CeTmS3 (P2_1/m) by r2SCAN meta-GGA => Tm–S nearest-neighbor distance 2.60 Å, Ce–S nearest-neighbor distance 2.83 Å
Fr2RbMoF6 (Fm-3m) by r2SCAN+U => Mo–F nearest-neighbor distance 2.07 Å, Rb–F nearest-neighbor distance 2.68 Å, Fr–F nearest-neighbor distance 3.37 Å
CuZn2F8 (P-1) by r2SCAN+rVV10 => Cu–F nearest-neighbor distance 1.75 Å, Zn–F nearest-neighbor distance 1.95 Å
Ca2Pd3ZnSi4 (P-4m2) by r2SCAN meta-GGA => Pd–Si nearest-neighbor distance 2.42 Å, Zn–Si nearest-neighbor distance 2.49 Å, Ca–Si nearest-neighbor distance 3.15 Å
K4TlY3O8 (R-3m) by r2SCAN meta-GGA => Y–O nearest-neighbor distance 2.30 Å, Tl–O nearest-neighbor distance 2.35 Å, K–O nearest-neighbor distance 2.73 Å
RbSrVSe4 (P2_1/m) by r2SCAN+rVV10 => V–Se nearest-neighbor distance 2.26 Å, Sr–Se nearest-neighbor distance 3.12 Å, Rb–Se nearest-neighbor distance 3.46 Å
Ti2Nb2Co (I4/mmm) by r2SCAN meta-GGA => Ti–Co nearest-neighbor distance 2.66 Å, closest Nb–Nb contact distance 2.77 Å
Mg14FeSn (P-6m2) by r2SCAN meta-GGA => Mg–Fe nearest-neighbor distance 3.03 Å, closest Mg–Mg contact distance 3.06 Å, Mg–Sn nearest-neighbor distance 3.14 Å
Rb2Zn(SeO3)2 (R-3m) by r2SCAN meta-GGA => Se–O nearest-neighbor distance 1.70 Å, Zn–O nearest-neighbor distance 2.16 Å, Rb–O nearest-neighbor distance 2.96 Å
SrLaPt2Ga2 (P-3m1) by r2SCAN meta-GGA => Pt–Ga nearest-neighbor distance 2.54 Å, La–Pt nearest-neighbor distance 3.20 Å, Sr–Ga nearest-neighbor distance 3.33 Å
ErNiSi3 (Cmmm) by r2SCAN meta-GGA => Ni–Si nearest-neighbor distance 2.24 Å, Er–Si nearest-neighbor distance 2.95 Å
Ti4Cr4Si7 (I4/mmm) by r2SCAN meta-GGA => closest Si–Si contact distance 2.38 Å, Cr–Si nearest-neighbor distance 2.39 Å, Ti–Si nearest-neighbor distance 2.57 Å
Sc4CoPt3 (I4/mmm) by r2SCAN meta-GGA => Sc–Pt nearest-neighbor distance 2.75 Å, Sc–Co nearest-neighbor distance 2.81 Å
Hf2NiAs (P21/m) by r2SCAN meta-GGA => Ni–As nearest-neighbor distance 2.40 Å, Hf–Ni nearest-neighbor distance 2.65 Å
TbDyI6 (C2) by r2SCAN+rVV10 => Dy–I nearest-neighbor distance 3.02 Å, Tb–I nearest-neighbor distance 3.03 Å
AgBiSnS3 (P2_1/m) by r2SCAN+rVV10 => Ag–S nearest-neighbor distance 2.51 Å, Bi–S nearest-neighbor distance 2.68 Å, Sn–S nearest-neighbor distance 2.81 Å
La2Mg3Pd2Al (Cm) by r2SCAN meta-GGA => Pd–Al nearest-neighbor distance 2.66 Å, Mg–Pd nearest-neighbor distance 2.69 Å, La–Pd nearest-neighbor distance 2.81 Å
NaBiH2F8 (P-1) by r2SCAN+rVV10 => H–F nearest-neighbor distance 0.95 Å, Bi–F nearest-neighbor distance 1.98 Å, Na–F nearest-neighbor distance 2.27 Å
La2ScPd4Al3 (P-4m2) by r2SCAN meta-GGA => Pd–Al nearest-neighbor distance 2.52 Å, Sc–Pd nearest-neighbor distance 2.68 Å, La–Pd nearest-neighbor distance 3.34 Å
Ba3Pt2In3 (Cmcm) by r2SCAN meta-GGA => Pt–In nearest-neighbor distance 2.77 Å, Ba–In nearest-neighbor distance 3.40 Å, Ba–Pt nearest-neighbor distance 3.42 Å
Pd8Bi2S (Immm) by r2SCAN meta-GGA => Pd–S nearest-neighbor distance 2.29 Å, closest Pd–Pd contact distance 2.75 Å, Pd–Bi nearest-neighbor distance 2.83 Å
Cr2P3TeO12 (Cc) by r2SCAN+U => P–O nearest-neighbor distance 1.50 Å, Cr–O nearest-neighbor distance 1.90 Å, Te–O nearest-neighbor distance 2.11 Å
Cr2As (P4/nmm) by r2SCAN meta-GGA => Cr–As nearest-neighbor distance 2.52 Å
LaIrIn (Pnma) by r2SCAN meta-GGA => Ir–In nearest-neighbor distance 2.82 Å, La–Ir nearest-neighbor distance 3.05 Å